Simulation summary

[r2SCAN+rVV10] Ba3TaP4 (Pnma): g(E_F) = 0.12 per eV per atom
[r²SCAN] TiVRuSn (F-43m): g(E_F) = 0.037 per eV per atom
[r²SCAN] Hf3SiC2 (P63/mmc): g(E_F) = 0.27 per eV per atom
[r²SCAN] Ca5LaAg6 (Cmmm): g(E_F) = 0.72 per eV per atom
[r²SCAN] Rb3NaIr2O9 (P63/mmc): g(E_F) = 0.56 per eV per atom
[r²SCAN] CaU3P4 (Cmmm): g(E_F) = 0.74 per eV per atom
[r²SCAN] BaCu2As4 (Fddd): g(E_F) = 0.24 per eV per atom
[r²SCAN] Li3CmBi2 (P-3m1): g(E_F) = 0.035 per eV per atom
[r²SCAN] Y5Ru2Au (I4/mcm): g(E_F) = 0.79 per eV per atom
[r²SCAN] Y2AgGa (Amm2): g(E_F) = 0.67 per eV per atom
[r²SCAN] HfMnSi (P4/nmm): g(E_F) = 0.52 per eV per atom
[r²SCAN] WRh5Pt2 (I4/mmm): g(E_F) = 0.63 per eV per atom